Calculated properties

With r2SCAN meta-GGA, we obtain for rhombohedral TmNpO$_{4}$ (R$\bar{3}$m) a m$_{e}$* (DOS) of 7.4 mₑ, a conduction-band effective DOS at 300 K of 5.1e+20 cm^-3, an energy separation to the next conduction band of the same spin of 0.09 eV, an exchange splitting between the conduction band minima of the two spin channels of 0.73 eV, a m$_{h}$* of 2.4 mₑ and a hole DOS mass m$_{dh}$ of 1.5 mₑ.